Calculated properties

Formula & Space group & System & Theory & Result \\
\hline
Al4HfC4 & P-3m1 & - & r2SCAN & highest phonon energy ħω_max 110 meV \\
Nb4Ag2O11 & R3c & - & r2SCAN & energy separation between the two highest valence bands 0.00 eV \\
SnRbCl3 & P21/m & (100) slab, 11.0 Å thick & r2SCAN & γ_surf 0.13 J m-2 \\
BaCuO2 & Cmcm & - & r2SCAN & antiferromagnetic transition temperature 33 K; molecular-field ordering temperature 88 K; paramagnetic Curie temperature θ_p 46 K; width of the magnon spectrum 80 meV; maximum magnon velocity 9.7 km/s \\
AgCu3Hf2 & P4mm & - & r2SCAN & total spin magnetization with SOC 0.17 μB per formula unit \\
Bi2Ca2O2S3 & C2/m & 300 K & r2SCAN & phonon thermal conductivity 2.1 W/(m·K); isotope-pure lattice thermal conductivity (LTC) 2.1 W/(m·K); lattice thermal conductivity of a polycrystal with 100 nm grains 1.6 W/(m·K); lattice heat diffusivity 1.2 mm²/s; isochoric heat capacity Cv 1.72 MJ/(m³ K); heat-capacity-weighted anharmonic linewidth (% of frequency) 4.0 \\
CaFe2O4 & Pnma & - & r2SCAN+U & ratio of bulk to shear moduli (K/G) 1.86; longitudinal sound velocity 8.00 km/s; shear sound velocity 4.48 km/s; average sound velocity 4.99 km/s; Debye temperature 674 K; theoretical minimum κ_L 1.9 W/(m·K) \\
Be2BPN4 & I-4 & - & HSE06 & formation energy per atom -1.13 eV per atom \\
C49 ZrSi2(021)/rhombohedral Bi2Se3(0001) interface & - & - & r2SCAN+rVV10 & minimum atom–atom distance between film and substrate 2.31 angstrom; potential step due to the interface dipole -0.00181 eV \\
SrB2O4 & Pbca & - & HSE06 & calculated direct band gap 6.86 eV \\
Na2Ni(SeO4)2·2H2O & P-1 & (001) surface, ending in O2H over H & r2SCAN+U & γ_surf 0.24 J m-2 \\
In0.622Al0.378Sb & F-43m & randomly substituted solid solution & r2SCAN+rVV10 & formation energy per atom -0.21 eV per atom \\